With r²SCAN, we obtain for La4GeCBi (space group #63) a nearest neighbours (La–C) of 2.38 Å, a nearest neighbours (La–Ge) of 3.10 Å and a nearest neighbours (La–Bi) of 3.34 Å.
Calculations on BeB2H8 (space group #15) with r²SCAN+rVV10 yield an energy above hull of 21 meV/atom, a cohesive energy of 3.31 eV/atom and a density of 0.74 g/cm³. In the lab, BeB2H8 (tetragonal, I41cd) shows a density of 0.604 g/cm³ (298 K).
With r²SCAN + spin-orbit coupling, we obtain for MnFr2S2 (space group #72) a magnetic anisotropy constant of 0.037 MJ/m³ and a magnetic anisotropy energy of 0.039 meV per magnetic atom.
Calculations on amorphous CoFeB (atomic ratio Co:Fe:B = 75:10:15) with r²SCAN (remark: a learned potential made the glass) yield a harmonic heat capacity (100 K) of 0.230 J/(g K), a harmonic heat capacity (150 K) of 0.321 J/(g K), a harmonic heat capacity (200 K) of 0.373 J/(g K), a harmonic heat capacity (250 K) of 0.405 J/(g K), a harmonic heat capacity (300 K) of 0.425 J/(g K) and a harmonic heat capacity (400 K) of 0.449 J/(g K).
Calculations on conduction-band electrons in AlNaSi2O6 jadeite with HSE06 + spin-orbit coupling yield a Seebeck coefficient at 900 K (doping 1e+18 per cm³) of -529 μV/K, a Seebeck coefficient at 900 K (doping 1e+19 per cm³) of -333 μV/K and a Seebeck coefficient at 900 K (doping 1e+20 per cm³) of -151 μV/K.
With r²SCAN, we obtain for AgCuMg2Sb2 (space group #115) a longitudinal speed of sound in a polycrystal of 4.337 km/s, a transverse speed of sound in a polycrystal of 2.304 km/s and an elastic Debye temperature of 276.4 K.
With Boltzmann equation in the hybrid HSE06, we obtain for wurtzite AlN (space group P63mc) a share of the lattice thermal conductivity that is tunnelling between modes at 300 K by the Boltzmann equation in HSE06 of 0.03 %, a ratio of the best direction's lattice thermal conductivity to the worst's at 300 K by the Boltzmann equation in HSE06 of 1.10, a lattice thermal conductivity in its worst direction at 300 K by the Boltzmann equation in HSE06 of 312.02 W/(m K), a mean width of the phonons, as a share of their frequency, at 300 K by the Boltzmann equation in HSE06 of 0.19 % and a mean lattice thermal conductivity in HSE06 at 300 K of 332.93 W/(m K). Experimentally, it has a thermal conductivity of 285 W/(m K) (300 K).
With r²SCAN, we obtain for VTi2 (space group #63) a formation energy of 0.1 eV/atom.
Calculations on Ti6Si2P (space group P-62m) with r²SCAN yield a density of 4.518 g/cm³, a mean distance to the nearest neighbour of 2.554 Å, a lattice constant a of 6.778 Å, a lattice constant c of 3.458 Å and a mean distance from the Si site to its 9 nearest neighbours of 2.653 Å.
With r²SCAN, we obtain for Rh2Mg2Ge3 (space group #12) a volume of 17 Å³/atom.
With r²SCAN, we obtain for the (101) surface of Sr3Cd8Ge4 (space group I4/mmm) (ending in Sr over Cd and Cd) a work function of 3.3 eV.
Calculations on TlRbO2 (space group #166) with r²SCAN yield a strongest infrared line of 246 cm-1, a strongest infrared line's intensity of 1707 km/mol, a total infrared intensity of 2150 km/mol and a highest polar longitudinal frequency of 430 cm-1.
Calculations on Au3Ag2 (space group #83) with PBEsol yield a volume of 17 Å³/atom.
With r²SCAN, we obtain for CsNaTiF6 (space group Pbcm) a distance to the next valence band of 0.00 eV.
Calculations on LaZn3 (space group Pmmn) with r²SCAN yield a mean Bader basin volume (La) of 24.9 Å³ and a mean Bader basin volume (Zn) of 19.4 Å³.
Calculations on Cm4Zr3TiO14 (space group #166) with r²SCAN yield a mean Bader charge (Cm) of 2.15 e, a mean Bader charge (Zr) of 2.68 e, a mean Bader charge (Ti) of 2.39 e and a mean Bader charge (O) of -1.36 e.